First-principles data

compound & symmetry & method & result \\
\hline
CaPt2Si & P6222 & r²SCAN & modulus of rigidity 37.1 GPa; modulus of elasticity in tension 102 GPa; Poisson's coefficient ν 0.37; mass per unit volume 9.86 g cm⁻³; inverse volume compressibility 132 GPa; universal anisotropy index A^U 0.93 \\
Ca2Ni12Si7 & P-6 & r²SCAN & modulus of rigidity 47 GPa; modulus of elasticity in tension 129 GPa \\
Y6BiAs5 & C2/m & r2SCAN+rVV10 & modulus of rigidity 53.0 GPa; modulus of elasticity in tension 130 GPa; Poisson's coefficient ν 0.22; mass per unit volume 6.06 g cm⁻³; inverse volume compressibility 78.5 GPa; universal anisotropy index A^U 0.62 \\
Sr2Rh4GaGe3 & P-4m2 & r²SCAN & modulus of rigidity 42.7 GPa; modulus of elasticity in tension 114 GPa; Poisson's coefficient ν 0.34; mass per unit volume 7.76 g cm⁻³; inverse volume compressibility 116 GPa; universal anisotropy index A^U 0.24 \\